Simulation summary

Q: What does r2SCAN+rVV10 give for AlZnBa (space group Cmcm, No. 63)?
A: The resistivity times mean free path along worst axis is 31.6 ×10⁻¹⁶ Ω m².

Q: What does DFT-r2SCAN give for Fr2MgZn3F12 (space group R-3m)?
A: The resistivity times mean free path along worst axis is 124 ×10⁻¹⁶ Ω m² and the spin polarisation of current is -100 %.

Q: What does DFT-r2SCAN give for Rh3NiY2 (space group R-3m, No. 166)?
A: The resistivity times mean free path along worst axis is 15.9 ×10⁻¹⁶ Ω m².

Task: estimate the DFT-r2SCAN result for Al11Zr5 (space group P4mm, No. 99).
Answer: resistivity times mean free path along worst axis 68.4 ×10⁻¹⁶ Ω m²

Task: estimate the DFT-r2SCAN result for Zn2Ag3Ca2 (space group C2/m, No. 12).
Answer: resistivity times mean free path along worst axis 21.4 ×10⁻¹⁶ Ω m²

Task: estimate the DFT-r2SCAN result for Sr2PtCmO6 (space group P21/c, No. 14).
Answer: resistivity times mean free path along worst axis 54.2 ×10⁻¹⁶ Ω m² and spin polarisation of current 100 %

Task: estimate the DFT-r2SCAN result for CoZr6Sb2 (space group P-62m, No. 189).
Answer: resistivity times mean free path along worst axis 49.2 ×10⁻¹⁶ Ω m²

Task: estimate the DFT-r2SCAN result for In4CuSr (space group Cmcm, No. 63).
Answer: resistivity times mean free path along worst axis 20.2 ×10⁻¹⁶ Ω m²

Task: estimate the DFT-r2SCAN result for Cu3Pd4Mg (space group P4/mmm, No. 123).
Answer: resistivity times mean free path along worst axis 14.0 ×10⁻¹⁶ Ω m²

Task: estimate the DFT-r2SCAN result for CoMoNb6 (space group I4/mmm, No. 139).
Answer: resistivity times mean free path along worst axis 14.5 ×10⁻¹⁶ Ω m² and spin polarisation of current -27 %

Q: What does DFT-r2SCAN give for CuPtCa2N (space group P4/mmm, No. 123)?
A: The resistivity times mean free path along worst axis is 326 ×10⁻¹⁶ Ω m².

Task: estimate the DFT-r2SCAN result for AlCa (space group I4/mmm, No. 139).
Answer: resistivity times mean free path along worst axis 26.3 ×10⁻¹⁶ Ω m²